C6H4ClN3 in P-1 was studied in PBEsol+D3(BJ) (remark: doubtful), where its electron effective mass m* equals 4.02 m_e.
Within r2SCAN, Co6 Sc1 Zn6 in Immm is found to have an average Sc Bader charge of 1.62 e, an average Co Bader charge of -0.26 e and an average Zn Bader charge of -0.01 e.
MgAl2S4 (magnesium thioaluminate) in P-42m was studied in PBEsol, where its frequency of the highest optical mode at Γ in the computed cell equals 485.0 1/cm.
Within HSE06, the (100) surface of CaTi2F10 in C2 (ending in 2 F over CaTi2F6, from the bulk band edges) is found to have a valence band maximum below the vacuum level of 11.57 eV.
NdBO3(100)/CaCO3(10-14) was studied in r2SCAN+rVV10 with HSE06 band edges (remark: 4f levels left out), where its hole barrier from NdBO3 into CaCO3 equals 0.41 eV and its electron barrier from CaCO3 into NdBO3 equals -0.30 eV.
Within r2SCAN, VCrMn2 in P4/mmm is found to have a number of 3d electrons per vanadium atom in filled states of 4.0, a band center ε_3d − E_F of occupied V states of -1.95 eV, a number of 3d electrons per chromium atom in filled states of 5.0, a band center ε_3d − E_F of occupied Cr states of -2.73 eV, a number of 3d electrons per manganese atom in filled states of 5.7 and a band center ε_3d − E_F of occupied Mn states of -3.04 eV.
Within r2SCAN, Au1 Pt5 Y2 in Pbam is found to have a nearest-neighbour Y–Pt distance of 2.88 angstrom, a nearest-neighbour Pt–Au distance of 2.90 angstrom and a shortest Pt–Pt distance of 2.90 angstrom.
Ag5Al6 in C2/m (spin-orbit: if heavy) was studied in anisotropic Eliashberg theory in r2SCAN, where its T_c (anisotropic Eliashberg, r2SCAN, any SOC correction included) equals 0.3 K.
Within r2SCAN+rVV10, Br2 F1 Ru1 in Immm is found to have a formation energy per atom of -0.86 eV/atom.
Ag2 Cl8 I1 Na1 in P2/m was studied in r2SCAN+rVV10, where its volume per atom equals 27.0 Å³ per atom.
Within r2SCAN+rVV10, Bi2 Mg1 Na2 Sr1 in Pmc21 is found to have an energy offset between the first and second valence bands of 0.03 eV.
SrTiSn3 in P63/mmc was studied in r2SCAN, where its resistivity × MFP, worst axis equals 43.7 ×10⁻¹⁶ Ω m².